Simulation summary

Crystal & Space group & Method & Result \\
\hline
NaInSe2 & R-3m & an independent-particle absorption spectrum (r²SCAN+rVV10, shifted to HSE06's gap) & birefringence (λ = 589 nm) 0.194; refractive index at 589 nm 2.81; theoretical offset of the absorption edge above E$_{g}$ 0.61 eV \\
tetragonal RhLaSi$_{3}$ & I4mm, #107 & r2SCAN meta-GGA & theoretical density 6.01 g/cm³; energy relative to competing phases -57 meV atom⁻¹; cohesive energy per atom 5.53 eV atom⁻¹; electronic DOS g(E$_{F}$) 0.35 per eV per atom \\
rhombohedral MnSb$_{2}$Te$_{4}$ & R$\bar{3}$m, #166 & r2SCAN meta-GGA & total magnetic moment per atom 0.00 μB per atom \\
tetragonal CdBaF$_{4}$ & P4/mmm, #123 & GGA-PBEsol & highest Γ-point phonon frequency of the simulation cell 371.1 cm^-1 \\
cubic RhCoBa$_{2}$O$_{6}$ & Fm$\bar{3}$m, #225 & r²SCAN+U & mean atomic volume 13.0 A^3/atom \\
tetragonal Al$_{2}$CuAg & P4/mmm, #123 & GGA-PBE & mean atomic volume 15.3 A^3/atom \\
monoclinic K$_{2}$NbO$_{4}$H & Pm, #6 & r2SCAN meta-GGA & heat of formation -2.27 eV atom⁻¹ \\
zabuyelite (Li2CO3) & C2/c & DD-RSH-CAM & theoretical DD-RSH-CAM direct–fundamental gap difference E$_{g}$,dir − E$_{g}$ 0.12 eV \\
L12 ScAl3 & Pm-3m & r2SCAN meta-GGA & mean atomic volume 17.0 A^3/atom \\
orthorhombic Ag$_{3}$LiS$_{2}$ & Ibam, #72 & r²SCAN+rVV10 & shear modulus of elasticity 6 GPa; Young's modulus E 17 GPa \\
monoclinic PbBa$_{2}$Se$_{4}$ & P2$_{1}$/m, #11 & r2SCAN meta-GGA & total magnetic moment per atom 0.00 μB per atom \\
orthorhombic LuBF$_{6}$ & Pnma, #62 & r2SCAN meta-GGA & ε$_{s}$ 4.6 \\